DFT results

[Boltzmann equation in r2SCAN, with As's mass set to 121.8] AsIn2P in I-42d, tetragonal, temperature: 300, mass of: As, mass: 121.8: share of the lattice thermal conductivity that is tunnelling between modes at 300 K by the Boltzmann equation in r2SCAN, with one element's mass changed = 0.93 %, share of the heat-carrying phonons' scattering that is by four-phonon collisions at 300 K by the Boltzmann equation in r2SCAN, with one element's mass changed = 14.2 %, free path beyond which half of the heat is carried at 300 K by the Boltzmann equation in r2SCAN, with one element's mass changed = 349.3 nm, lattice thermal conductivity along a at 300 K by the Boltzmann equation in r2SCAN, with one element's mass changed = 17.61 W/(m K), lattice thermal conductivity along b at 300 K by the Boltzmann equation in r2SCAN, with one element's mass changed = 17.61 W/(m K), lattice thermal conductivity along c at 300 K by the Boltzmann equation in r2SCAN, with one element's mass changed = 17.00 W/(m K)
[r²SCAN] HfZr3C3N in R3m: interband ε2 (0.5 eV) = 30, interband ε2 (0.75 eV) = 19, interband ε2 (1 eV) = 10, interband ε2 (1.25 eV) = 9.5, interband ε2 (1.5 eV) = 7.5, interband ε2 (2 eV) = 6.5
[G0W0+BSE] rhombohedral YOF in R-3m: binding energy of the lowest direct exciton = 1.149 eV, refractive index at 589 nm with excitons = 1.887; vs measured: YOF (orthorhombic): refractive index = 1.76 (at 589 nm)
[r2SCAN+rVV10 with HSE06 band edges] BaS3Te in Pnma, orthorhombic, N_{S}, 8d site (0.12, 0.51, 0.84): transition level above valence band (+3/+2) = 0.13 eV, transition level below conduction band (+3/+2) = 2.55 eV, transition level above valence band (0/-1) = 1.08 eV, transition level below conduction band (0/-1) = 1.60 eV
[r2SCAN+rVV10] C15H9BrClF4IO3 in P-1, triclinic: energy above hull = 309 meV/atom, cohesive energy = 4.90 eV/atom, density = 2.22 g/cm³, formation energy with spin-orbit coupling = -0.396 eV/atom
[r²SCAN] Au5Pd5Y2 in C2/m, monoclinic: unscreened plasma energy of free electrons = 4.06 eV, least unscreened plasma energy over polarisations = 2.93 eV, plasmonic quality −ε1/ε2 at 633 nm = 0.01, sunlight absorbed by an opaque piece = 43 %, daylight through a 10 nm film = 26 %, width of hyperbolic range = 0.00 eV
[HSE06] CuO8P3 in C2/m, monoclinic: electronic permittivity = 2.63, refractive index = 1.62, birefringence = 0.059, reflectance below the gap = 0.056, electronic polarisability = 12.3 Å³ per formula unit
[HSE06 with spin–orbit coupling] copper indium selenophosphate in P-31c, trigonal, mobile electrons: highest power factor over relaxation time (with a coefficient of at least 100 microvolt per K, 300 K) = 1.9 ×10¹⁰ W/(m K² s), highest power factor over relaxation time (with a coefficient of at least 100 microvolt per K, 600 K) = 8.2 ×10¹⁰ W/(m K² s)
[r²SCAN] Hf4RuZn3 in P4/mmm, tetragonal: absorption of a small sphere in water (400 to 700 nm) = 13 μm²/μm³, absorption of a small sphere in water (700 to 1350 nm) = 3.4 μm²/μm³
[r2SCAN with HSE06 band edges] NaBa3TaO6 in R-3c, Ta vacancy, in the growth that favours it most (remark: further charges may be stable): formation energy with Fermi level at valence band top (charge +2) = 2.18 eV, formation energy with Fermi level at valence band top (charge +1) = 3.40 eV, formation energy with Fermi level at valence band top (charge 0) = 4.69 eV, formation energy with Fermi level at valence band top (charge -1) = 6.27 eV, formation energy with Fermi level at valence band top (charge -2) = 8.24 eV, formation energy with Fermi level at valence band top (charge -3) = 10.19 eV
[r²SCAN] TlSc8Se3S9 in Pm: volume = 23 Å³ per atom
[HSE06 with r2SCAN's spin-orbit shift] HfNI/In2Se3-tet heterobilayer: computed lower sheet's gap = 1.50 eV, computed upper sheet's gap = 1.37 eV
[r²SCAN] Gd5Fe2B6 in R-3m, (0001) surface, ending in 2 Gd over Fe: work function = 3.4 eV
[r2SCAN shifted to the HSE06 gap] K2Mg3P4Si in C222, orthorhombic: computed onset above band gap = 0.70 eV, onset of direct absorption at 10 per μm = 2.87 eV, direct absorption at 589 nm = 0.00 per μm, efficiency of an ideal solar cell 0.5 μm thick by direct absorption = 7.1 %
[HSE06] cinnabar (mercuric sulfide), Li_{Hg}: emission width at 300 K (electron capture at charge 0) = 0.31 eV
[HSE06] β-silicon nitride in P63/m, hexagonal, V_{Si}: transition level above valence band (-3/-4) = 3.26 eV, transition level below conduction band (-3/-4) = 2.51 eV
[r2SCAN with HSE06 band edges] AlInO4Zn in Cmcm, orthorhombic, Li_{Zn} (remark: further charges may be stable): zero phonon line (electron capture at charge 0) = 2.03 eV, relaxation energy (electron capture at charge 0) = 1.13 eV, mean phonon energy (electron capture at charge 0) = 59 meV, lower bound on the Huang Rhys factor (electron capture at charge 0) = 19.1, classical barrier to nonradiative capture (electron capture at charge 0) = 0.18 eV, emission peak if radiative (electron capture at charge 0) = 0.89 eV
[r2SCAN+rVV10 with HSE06 band edges] Rb2ScTe4Y in P2/m, monoclinic, Mn_{Sc}: zero phonon line (electron capture at charge 0) = 1.36 eV, relaxation energy (electron capture at charge 0) = 0.33 eV, mean phonon energy (electron capture at charge 0) = 14 meV, emission peak if radiative (electron capture at charge 0) = 1.02 eV
[revPBE+D3] alpha-spodumene (AlLiO6Si2): formation energy = -2.8 eV per atom; vs measured: formation enthalpy = -3.166 eV/atom (α spodumene, 298 K)
[r²SCAN] spinel S4Y2Zn: bulk modulus = 72 GPa
[r²SCAN] FeLa2RuSi2 in P-4m2, tetragonal: electrons per atom (filled shells, Ru 4d) = 7.4, band centre from the Fermi level (filled shells, Ru 4d) = -2.72 eV, electrons per atom (filled shells, Si 3p) = 2.8, band centre from the Fermi level (filled shells, Si 3p) = -2.97 eV
[r²SCAN] YFeSb2 in P4/nmm: reflectance (450 nm) = 42 %, reflectance (550 nm) = 47 %, reflectance (633 nm) = 50 %, reflectance (650 nm) = 50 %
[r²SCAN] CoIrScTi in F-43m, cubic: interband ε2 (0.5 eV) = 41, interband ε2 (0.75 eV) = 26, interband ε2 (1 eV) = 22, interband ε2 (1.25 eV) = 21, interband ε2 (1.5 eV) = 18, interband ε2 (2 eV) = 23
[r²SCAN] Cu6ScY5 in Immm, orthorhombic: absorption of a small sphere in water (400 to 700 nm) = 30 μm²/μm³, absorption of a small sphere in water (700 to 1350 nm) = 6.8 μm²/μm³
[r2SCAN+rVV10] GaLa2Te in P4/mmm, tetragonal: states at Fermi level with spin-orbit coupling = 0.75 per eV per atom
[PET-OMAD-S (machine-learned potential)] GaIn in Cmcm, orthorhombic: volume = 22 Å³ per atom
[r2SCAN with HSE06 band edges] ZnO2 in Pa-3, interstitial H: emission width at 300 K (electron capture at charge 0) = 0.58 eV
[r²SCAN] O4PtSr2 in Cmce, orthorhombic: formation energy = -2.1 eV per atom
[HSE06 with spin–orbit coupling] Ba4O12TiZr3 in P4/mmm, tetragonal, mobile electrons: Seebeck coefficient at 600 K (doping 1e+18 per cm³) = -531 μV/K, Seebeck coefficient at 600 K (doping 1e+19 per cm³) = -333 μV/K, Seebeck coefficient at 600 K (doping 1e+20 per cm³) = -139 μV/K
[r²SCAN] AlPd8Pt2 in C2/m, monoclinic: formation energy = -0.3 eV per atom
[r²SCAN] CuLu2O14S2Te2 in P-1, triclinic: elastic constant (C45) = 1.5 GPa, elastic constant (C46) = -7.5 GPa, elastic constant (C56) = 2.8 GPa
[r²SCAN] KNi2S2 in I4/mmm, tetragonal: elastic constant C33 = 61.90 GPa, elastic constant C44 = 16.95 GPa, Poisson's ratio (Hill average) = 0.293, longitudinal speed of sound in a polycrystal = 4.296 km/s, transverse speed of sound in a polycrystal = 2.324 km/s, elastic Debye temperature = 295.6 K